Computed values

r²SCAN gives Hf$_2$ZrMn$_9$ intermetallic (R$\bar{3}$m) an energy above the convex hull of 52 meV per atom, a cohesion energy of 4.04 eV atom⁻¹, a density of states at the Fermi level of 0.64 per eV per atom, an unenhanced Sommerfeld coefficient γ of 18.2 mJ/(mol K²), a crystal density of 8.34 g/cm3 and a formation energy with SOC of -0.088 eV atom⁻¹.
r²SCAN gives barium palladium americium oxide (Ba$_2$PdAmO$_6$) (Fm$\bar{3}$m) an energy above the convex hull of 3 meV per atom, a cohesion energy of 5.12 eV atom⁻¹, a density of states at the Fermi level of 0.29 per eV per atom, an unenhanced Sommerfeld coefficient γ of 6.8 mJ/(mol K²), a crystal density of 8.17 g/cm3 and a formation energy with SOC of -2.425 eV atom⁻¹.
r²SCAN gives Y$_2$Pd$_5$Sn$_2$ intermetallic (P4/mmm) an energy above the convex hull of 113 meV per atom, a cohesion energy of 4.67 eV atom⁻¹, a density of states at the Fermi level of 0.38 per eV per atom, an unenhanced Sommerfeld coefficient γ of 8.01 mJ/(mol K²), a crystal density of 8.87 g/cm3 and a formation energy with SOC of -0.749 eV atom⁻¹.
r²SCAN gives calcium palladium aluminum germanide (Ca$_3$PdAl$_3$Ge$_2$) (P$\bar{6}$2m) an energy above the convex hull of 1 meV per atom, a cohesion energy of 3.91 eV atom⁻¹, a density of states at the Fermi level of 0.33 per eV per atom, an unenhanced Sommerfeld coefficient γ of 6.93 mJ/(mol K²) and a crystal density of 4.10 g/cm3.